{"formula": "Mg2GaAsN4", "sg": "Pmn21", "case": "temperature: 300, mass of: Ga, mass: 114.8", "xc": "Boltzmann equation in r2SCAN, with Ga's mass set to 114.8", "wave-like tunneling fraction of the lattice thermal conductivity at 300 K from the Boltzmann transport equation in r2SCAN with the mass of one element altered [%]": 0.40, "four-phonon contribution to the total scattering rate of heat-carrying phonons at 300 K with one element's mass modified (BTE, r2SCAN) [%]": 2.0, "κ-weighted median phonon MFP at 300 K with mass substitution on one element (Boltzmann transport, r2SCAN meta-GGA) [nm]": 319.2, "a-axis lattice thermal conductivity κ_lat at 300 K with mass substitution on one element (r2SCAN, phonon BTE) [W m⁻¹ K⁻¹]": 54.38, "κL along b at 300 K (r2SCAN, phonon BTE, modified mass for one element) [W m⁻¹ K⁻¹]": 38.06, "κL along c at 300 K (r2SCAN BTE, mass of one atomic species changed) [W m⁻¹ K⁻¹]": 56.10}